| Compound | Space group | Theory | Result |
|---|---|---|---|
| TiTaCo2Al4 | Pmm2 | PBEsol | volume of the conventional unit cell (Z = 1) 111.3 Å³ |
| Co2AlGe2 | P-3m1 | PET-OMat-S (machine-learned potential) | unit cell volume (Z = 1) 68.44 Å³ |
| RbBa2SbO5 | Immm | r²SCAN | volume of the unit cell 320.8 Å³; number of atoms in the cell 18 |
| Na2Pb2TeSe2 | R-3m | r²SCAN | volume of the unit cell (hexagonal axes, 21 atoms) 619.5 Å³ |
| xenon | Im-3m | LDA | unit-cell volume (2 atoms) 102.5 Å³; volume per atom 51.23 Å³ |
| B4NP2As | Pmm2 | GFN1-xTB (tight binding) | unit cell volume 85.65 Å³; number of formula units Z 1 |
| LaYAl2O6 | I-42m | SevenNet-l3i5 (machine-learned potential) | cell volume 215.5 Å³; number of formula units Z 2 |
| CsKTe | F-43m | AFQMC | cell volume (Z = 4) 625.4 Å³ |
| Co2NiSi6 | P-3m1 | r²SCAN | cell volume V (Z = 1) 113.4 Å³ |
| Ga3PSb2 | Imm2 | r2SCAN+SOC | cell volume V (12 atoms) 308.0 Å³; volume per atom 25.67 Å³ |
| strontium hydride iodide | P4/nmm | LDA | unit-cell volume (Z = 2) 141.0 Å³; volume per atom 23.50 Å³ |
| NaLa3CdO6 | R-3c | r²SCAN | cell volume V (hexagonal axes, 66 atoms) 985.4 Å³; volume per atom 14.93 Å³ |